DFT results

Sn3GeO5 [P21] | HSE | cell volume per atom 16.8 Å3/atom